Computed values

CaCrF4 (I41md) / PBE / magnetic moment: 0.67 μB per atom
Cr5MnAs2 (P-4m2), spin polarisation off / PBE / density: 8.12 g/cm³ / cohesive energy: 3.84 eV/atom / states at Fermi level: 0.98 per eV per atom
TaMo (P4/nmm), on the lattice of WMo / AM05 / computed band gap: 0.00 eV
HfSeS (P3m1) / HSE06 / computed band gap: 1.43 eV
InAlP2 (P3m1), lattice parameters set to GaAlP2 values / PBEsol / mean distance to the nearest neighbour: 2.322 Å / mean distance from the In site to its 4 nearest neighbours: 2.422 Å
AgTaS2 (P-6m2) / linear response in PBEsol / electron-phonon coupling λ: 0.63
NaTlAg2F6 (P21/c) / r²SCAN+rVV10 / density: 6.46 g/cm³ / energy above competing phases: 23 meV/atom / cohesive energy: 3.41 eV/atom
Mo2S3Se (P-3m1), substitutional Sb impurity at the Se site, substitution level 1/6 / r²SCAN+D3(BJ) / substitution energy: 2.15 eV